We ran r²SCAN on orthorhombic Sc₂MnRh₃ (Cmmm, #65) and found that its conventional cell volume is 187.7 Å³ and its number of atoms in the cell is 12.

When rhombohedral Ge₈S₃SeTe₄ (R3̄m, #166) is calculated with rev-vdW-DF2, the conventional cell volume (hexagonal axes, 48 atoms) is 1169 Å³.

When trigonal ZnS (zinc monosulfide) (P3m1, #156) is calculated with Stillinger-Weber (force field), the conventional cell volume is 553.0 Å³, the number of formula units Z is 14 and the volume per atom is 19.75 Å³.

When rhombohedral Li₂HCl (R3̄m, #166) is calculated with r²SCAN, the conventional cell volume (hexagonal axes) is 157.8 Å³ and the number of atoms in the cell is 12.

When monoclinic Re₂TcI₉ (P2₁/m, #11) is calculated with r2SCAN+rVV10, the conventional cell volume (Z = 2) is 874.8 Å³.

We ran GGA-PBEsol on rhombohedral Cd₄SnS₄Te (R3m, #160) and found that its conventional cell volume (hexagonal axes, 30 atoms) is 651.4 Å³ and its volume per atom is 21.71 Å³.

When cubic CsTcF₆ (Fm3̄m, #225) is calculated with GGA-PBEsol, the conventional cell volume (32 atoms) is 910.3 Å³ and the volume per atom is 28.45 Å³.

We ran rev-vdW-DF2 on orthorhombic NaCN₄H₃O (Pmma, #51) and found that its conventional cell volume is 205.3 Å³ and its number of atoms in the cell is 20.

We ran HSE on La2PdCu (P4/mmm) and found that its conventional cell volume is 99.62 Å³ and its number of atoms in the cell is 4.

We ran r²SCAN on LaLuTa2O8 (C2) and found that its conventional cell volume is 307.5 Å³ and its number of atoms in the cell is 24.

We ran r2SCAN+rVV10 on monoclinic N₃SO₂F (sulfuryl azide fluoride) (Cc, #9) and found that its conventional cell volume is 380.8 Å³ and its number of formula units Z is 4.

We ran r²SCAN on monoclinic FeCoP₄ (P2/m, #10) and found that its conventional cell volume is 76.92 Å³ and its number of formula units Z is 1.